formula; case; functional; average in-plane Young's modulus of the sheet [N/m]
CdI2; 2D sheet; PBEsol; 24.75
MoS2; 2D sheet; PBE; 123.5